DFT (PBE) predicts that Co₂DyIn₇ (I4/mmm, no. 139) has a unit cell volume of 438.8 Å³ and a number of atoms in the cell of 20.